With r2SCAN+rVV10, we obtain for LaYTe₃ [Fddd, orthorhombic] a cell volume V of 2981 Å³, a number of formula units Z of 16 and a volume per atom of 37.26 Å³. With r2SCAN+rVV10, we obtain for SrAu2GeSn [Imm2] a unit cell volume of 226.4 Å³, a number of atoms in the cell of 10 and a volume per atom of 22.64 Å³. With PET-OMat-S (machine-learned potential), we obtain for Zn₂Cd₆S₃Se₅ [Cm, monoclinic] a unit-cell volume of 860.5 Å³, a number of atoms in the cell of 32 and a volume per atom of 26.89 Å³. With r2SCAN, we obtain for Si8Ge3C3Sn2 [P3m1] a cell volume (Z = 1) of 295.5 Å³.